According to r2SCAN+U, SrCa2CuF8 (space group P-1, triclinic) has a total magnetic moment per atom of 0.08 μB/atom. At the r2SCAN+rVV10 level, Cs4PmAc3S8 (space group R-3m) (remark: 4f levels left out) shows a convex hull distance ΔE_hull of 10 meV/atom, a calculated density of 4.99 g/cc and a formation enthalpy with spin-orbit coupling of -2.158 eV/atom. At the DFT (r2SCAN) level, Ca2BeN2 (space group C2/m, monoclinic) shows a V/N of 14.4 Å³ per atom. At the DFT (r2SCAN) level, Sc2Ti3N6 (space group C2/m, monoclinic) shows a calculated density of 4.37 g/cc, a formation energy ΔE_cp relative to the most competing phases of 50 meV/atom and an energy of cohesion of 6.45 eV/atom. According to DFT (r2SCAN), MnPdRhSe4 (space group Cm) has a Fermi-level DOS projected onto Mn 3d orbitals (per eV per Mn atom) of 0.19, a Fermi-level DOS projected onto Pd 4d orbitals (per eV per Pd atom) of 0.51, a Fermi-level DOS projected onto Rh 4d orbitals (per eV per Rh atom) of 0.22 and a Fermi-level DOS projected onto Se 4p orbitals (per eV per Se atom) of 0.27. At the r2SCAN + SOC level, electron carriers in keatite (silicon dioxide) shows a (PF/τ)_max (300 K) of 3.0 ×10¹⁰ W/(m K² s), a (PF/τ)_max (600 K) of 8.5 ×10¹⁰ W/(m K² s) and a (PF/τ)_max (900 K) of 16 ×10¹⁰ W/(m K² s). At the DFT (r2SCAN) level, CaBe2Ge2-type ThNi2P2 shows an absorption cross section per unit volume of a small sphere in water from 400 to 700 nm of 13 μm²/μm³ and an absorption cross section per unit volume of a small sphere in water from 700 to 1350 nm of 5.4 μm²/μm³. At the DFT (PBEsol) level, BaAs2P (space group C2/m, monoclinic) shows a V/N of 25.9 Å³ per atom. According to DFT (r2SCAN), Ba2PdZn2 (space group C2/m, monoclinic) has a spectral width of the indefinite-permittivity range of 0.00 eV and a ⟨ε_2^inter⟩ (800–2500 nm) of 35. According to rVV10, C5FeSe5 (space group C2/c, monoclinic) (+2% isotropic strain within the (100) plane) has a conduction-band effective mass of 3.80 m_e. At the DFT (r2SCAN) level, La12Fe6Ge (space group Im-3, cubic) shows a total magnetic moment per atom of 0.00 μB/atom. According to DFT (r2SCAN), Ir4Zn5Ga (space group C2/m, monoclinic) has a Fermi-level DOS projected onto Ir 5d orbitals (per eV per Ir atom) of 0.31, a Fermi-level DOS projected onto Zn 3d orbitals (per eV per Zn atom) of 0.012, a Fermi-level DOS projected onto Ga 4s orbitals (per eV per Ga atom) of 0.024 and a Fermi-level DOS projected onto Ga 4p orbitals (per eV per Ga atom) of 0.23.